DFT results

chalcopyrite Ga0.5Al0.5N by DFT (r2SCAN) -> percent expansion of the a axis for 1% volume expansion 0.34, linear strain along c (%) per 1% increase in volume 0.32
monoclinic Ni3PdSi4 [No. 11] by DFT (r2SCAN) -> percent expansion of the a axis for 1% volume expansion 0.30, percentage b-axis strain at 1% volumetric strain 0.33, linear strain along c (%) per 1% increase in volume 0.38
orthorhombic Cu2SO4 [No. 70] by r²SCAN+rVV10 -> percent expansion of the a axis for 1% volume expansion 0.67, percentage b-axis strain at 1% volumetric strain -0.09, linear strain along c (%) per 1% increase in volume 0.42
AuPO4 [C2/c] by DFT (r2SCAN) -> percent expansion of the a axis for 1% volume expansion -0.17, percentage b-axis strain at 1% volumetric strain 1.32, linear strain along c (%) per 1% increase in volume -0.09
β-TeO3 by DFT (r2SCAN) -> percent expansion of the a axis for 1% volume expansion 0.47, linear strain along c (%) per 1% increase in volume 0.06
monoclinic Ba2ZnO3 [No. 15] by DFT (r2SCAN) -> percent expansion of the a axis for 1% volume expansion 0.52, percentage b-axis strain at 1% volumetric strain 0.29, linear strain along c (%) per 1% increase in volume 0.18
Rh5Ge3 [Pbam] by DFT (r2SCAN) -> percent expansion of the a axis for 1% volume expansion 0.43, percentage b-axis strain at 1% volumetric strain 0.61, linear strain along c (%) per 1% increase in volume -0.04
orthorhombic ZnSnSbAs [No. 24] by r²SCAN+rVV10 -> percent expansion of the a axis for 1% volume expansion 0.33, percentage b-axis strain at 1% volumetric strain 0.34, linear strain along c (%) per 1% increase in volume 0.33
CaC2-type BaO2 by DFT (r2SCAN) -> percent expansion of the a axis for 1% volume expansion 0.30, linear strain along c (%) per 1% increase in volume 0.40
rhombohedral ZnO [No. 160] by DFT (r2SCAN) -> percent expansion of the a axis for 1% volume expansion 0.33, linear strain along c (%) per 1% increase in volume 0.33
orthorhombic Pd5Al3 [No. 55] by DFT (r2SCAN) -> percent expansion of the a axis for 1% volume expansion 0.35, percentage b-axis strain at 1% volumetric strain 0.34, linear strain along c (%) per 1% increase in volume 0.31
rhombohedral SnP3 [No. 166] by DFT (r2SCAN) -> percent expansion of the a axis for 1% volume expansion 0.14, linear strain along c (%) per 1% increase in volume 0.72
hexagonal Al4SiC4 by DFT (r2SCAN) -> percent expansion of the a axis for 1% volume expansion 0.32, linear strain along c (%) per 1% increase in volume 0.36
stannite CuZn2InS4 by DFT (r2SCAN) -> percent expansion of the a axis for 1% volume expansion 0.34, linear strain along c (%) per 1% increase in volume 0.32
Sr2Sb2O7 [Imma] by DFT (r2SCAN) -> percent expansion of the a axis for 1% volume expansion 0.31, percentage b-axis strain at 1% volumetric strain 0.33, linear strain along c (%) per 1% increase in volume 0.37
MgV2O5 [Cmcm] by r²SCAN+U -> percent expansion of the a axis for 1% volume expansion 0.16, percentage b-axis strain at 1% volumetric strain 0.47, linear strain along c (%) per 1% increase in volume 0.38
monoclinic Ca4Nb2O9 [No. 14] by DFT (r2SCAN) -> percent expansion of the a axis for 1% volume expansion 0.34, percentage b-axis strain at 1% volumetric strain 0.31, linear strain along c (%) per 1% increase in volume 0.36
monoclinic RbCr3O8 [No. 12] by r²SCAN+U -> percent expansion of the a axis for 1% volume expansion 0.51, percentage b-axis strain at 1% volumetric strain 0.00, linear strain along c (%) per 1% increase in volume 0.45
tetragonal ordered Ga0.75Al0.25P [No. 121] by DFT (r2SCAN) -> percent expansion of the a axis for 1% volume expansion 0.34, linear strain along c (%) per 1% increase in volume 0.33